Q: What does r²SCAN+U give for CaZnMnF6 in P-31c?
A: The calculated minimum direct band gap is 3.99 eV.

Task: estimate the HSE06 hybrid DFT result for Tl2UTe2Br2 in P-1.
Answer: calculated minimum direct band gap 1.53 eV

Task: estimate the HSE06 hybrid DFT result for Y3ZrO6 in R-3.
Answer: calculated minimum direct band gap 1.06 eV

Task: estimate the r²SCAN+U+rVV10 result for RbTlCuBr6 in P1.
Answer: calculated minimum direct band gap 1.06 eV and calculated Eg^SOC 0.95 eV

Q: What does HSE06 hybrid DFT give for K4OsO5 in C2?
A: The calculated minimum direct band gap is 2.58 eV.

Q: What does HSE06 hybrid DFT give for CeV2O6(IO3) in Pbcm?
A: The calculated minimum direct band gap is 1.76 eV.

Q: What does HSE06 hybrid DFT give for C4H14B5NO11 in P-1?
A: The calculated minimum direct band gap is 7.02 eV and the calculated Eg^SOC is 7.02 eV.

Q: What does HSE06 hybrid DFT give for KSnO2 in P21/c?
A: The calculated minimum direct band gap is 3.44 eV.